formula & symmetry & theory & net magnetic moment [μB/formula unit] \\
\hline
hexagonal NaAuSi & No. 187 & DFT (r2SCAN) & 0.00 \\
Ti6O & P-31m & r2SCAN+rVV10 & 0.00 \\
orthorhombic ZnSO$_4$ & No. 62 & DFT (r2SCAN) & 0.00 \\
trigonal Zn$_3$InBi$_3$ & No. 143 & r2SCAN+rVV10 & 0.00 \\